Calculated properties

Calculations on V<sub>Se</sub> in chalcopyrite GaCuSe<sub>2</sub> [I-42d] with DD-RSH-CAM yield a (+2/0) CTL above the VBM of 0.53 eV, a (+2/0) CTL below the CBM of 1.48 eV, a (0/-1) CTL above the VBM of 1.62 eV, a (0/-1) CTL below the CBM of 0.39 eV, a (-1/-2) CTL above the VBM of 1.73 eV and a (-1/-2) CTL below the CBM of 0.27 eV.

With r2SCAN, we obtain for scandium silver selenide (ScAgSe<sub>2</sub>) [R3m] (ε_[0001] = +3%, uniaxial) a minimum optical phonon frequency ω<sub>min</sub> at the Γ point (imaginary modes negative) of 42.53 cm⁻¹, a ⟨ε<sub>∞</sub>⟩ of 8.431 and an isotropically averaged refractive index n(λ → ∞) of 2.904.

With r2SCAN+rVV10, we obtain for amorphous (HfO<sub>2</sub>)<sub>0.72</sub>(WO<sub>3</sub>)<sub>0.28</sub> (remark: a learned potential made the glass) an average Z*(Hf) of 5.11 e, an average Z*(O) of -2.28 e and an average Z*(W) of 5.41 e.

With r2SCAN, we obtain for LaMg3Zn3 [P63/m] a La 5d partial density of states at the Fermi level per eV per La atom of 1.26, a La 4f partial density of states at the Fermi level per eV per La atom of 0.15 and a Zn 3d partial density of states at the Fermi level per eV per Zn atom of 0.009.